Calculated properties

half-Heusler HoNiSb(110) with a tetragonal Zr3GeO8(101) overlayer by r²SCAN+rVV10 => work of separation 1.68 J/m², shortest distance across 2.10 Å
monoclinic lithium boron nitride, Ce_Li center, Wyckoff 4e, x = 0.25, y = 0.52, z = 0.5 by r²SCAN with HSE06 band edges (remark: further charges may be stable) => transition level above valence band (+3/+2) 0.63 eV, transition level below conduction band (+3/+2) 4.07 eV, transition level above valence band (+2/+1) 3.17 eV, transition level below conduction band (+2/+1) 1.53 eV, transition level above valence band (+1/0) 3.48 eV, transition level below conduction band (+1/0) 1.23 eV
Ag4HfTe4 [I-42m] by r²SCAN+rVV10 shifted to the HSE06 gap => refractive index at 589 nm (across c) 3.19, refractive index at 589 nm (along c) 3.21
Sr4RhTaO8 [Cmmm], Rh vacancy by r²SCAN with HSE06 band edges (remark: further charges may be stable) => emission width at 300 K (electron capture at charge -2) 0.55 eV
CeFe2Ga8 [Pbam] by DFT (r2SCAN) => net moment 0.00 μB per atom
olivine-type Mn2SiSe4 by DFT (r2SCAN) => energy above hull 7 meV/atom, cohesive energy 3.79 eV/atom, density 4.69 g/cm³ [experiment: density 4.66 g/cm³ (orthorhombic, X-ray density)]
Cs2HgF6 [P63mc] by hybrid DFT (HSE06) => calculated band gap 2.62 eV
Rb2H7P3O9 [P-1], electron carriers by HSE06 + spin-orbit coupling => Seebeck coefficient at 900 K (doping 1e+18 per cm³) -695 μV/K, Seebeck coefficient at 900 K (doping 1e+19 per cm³) -496 μV/K, Seebeck coefficient at 900 K (doping 1e+20 per cm³) -298 μV/K, Seebeck coefficient at 900 K (doping 1e+21 per cm³) -102 μV/K
SnTcF6 [R-3] by DFT (r2SCAN) => field gradient Vzz (Sn) -1.92 ×10²¹ V/m², field gradient's asymmetry (Sn) 0.00, field gradient Vzz (Tc) -0.87 ×10²¹ V/m², field gradient's asymmetry (Tc) 0.00, quadrupole coupling size (Tc) 2.70 MHz, highest NQR line (Tc) 0.451 MHz
Y2PtIn [P4/mmm] by DFT (r2SCAN) (remark: metallic, and in good metals electrons carry most of the heat) => bulk over shear modulus 2.55, longitudinal sound speed 3.79 km/s, transverse sound speed 1.92 km/s, mean sound speed 2.16 km/s, Debye temperature 222 K, minimum lattice thermal conductivity 0.51 W/(m K)
MgMn4Pd5 [Pmmm] by DFT (r2SCAN) => energy of formation -0.57 eV per atom
ordered CoGa0.5Al0.5(001) [P4/mmm], outermost layer half a plane of Co, subsurface GaAl by DFT (r2SCAN) => work function 4.25 eV
calcium metavanadate [P-31m] by DFT (r2SCAN) => calculated smallest direct gap 2.147 eV
C17H12N2O4 [P-1] by r²SCAN+rVV10 => distance to the next valence band 0.20 eV
nickel orthoborate(011) [Pnnm], outermost layer O, subsurface NiO by r²SCAN+U => empty surface states below conduction bottom 0.57 eV, tensile surface stress averaged over directions 0.4 N/m
Y4ZnSe2 [C2/m] by r²SCAN+rVV10 => interband ε2 (0.5 eV) 37, interband ε2 (0.75 eV) 30, interband ε2 (1 eV) 22, interband ε2 (1.25 eV) 18, interband ε2 (1.5 eV) 14, interband ε2 (2 eV) 11